tetragonal TiNbO4 (I-4m2) was studied in PBEsol, where its volume of the unit cell equals 145.2 Å³, its number of atoms in the cell equals 12 and its volume per atom equals 12.10 Å³.